Calculated properties

K₂O₂ (space group #64) / HSE06 / unit-cell volume (Z = 4): 305.6 Å³
LaAgF₄ (space group #123) / HSEsol / volume of the unit cell: 93.66 Å³ / number of atoms in the cell: 6